According to r2SCAN+rVV10, Na2Ca2SiTe [R-3m] has a net magnetic moment of 0.00 μB per formula unit.
According to r²SCAN, Re8CrFeSi6 [I-42m] (remark: another spin order may be lower) has a net magnetic moment of 2.80 μB per formula unit.